DFT results

r2SCAN run on FeCo7 (Im-3m) finished: fraction of the positive contribution to thermal expansion canceled by modes with negative Grüneisen parameters at 300 K (r2SCAN) = 0.00 %, αV/3 at 300 K (r2SCAN, full QHA) = 8.1 ppm/K
r2SCAN run on L21 ScCu2Al finished: fraction of the positive contribution to thermal expansion canceled by modes with negative Grüneisen parameters at 300 K (r2SCAN) = 0.00 %, αV/3 at 300 K (r2SCAN, full QHA) = 15.1 ppm/K, mean linear CTE (300–1000 K) mismatch with 8 × 10⁻⁶/K (r2SCAN) = 6.81 ppm/K
r2SCAN run on β-MnS (F-43m) finished: fraction of the positive contribution to thermal expansion canceled by modes with negative Grüneisen parameters at 300 K (r2SCAN) = 69 %, αV/3 at 300 K (r2SCAN, full QHA) = 2.6 ppm/K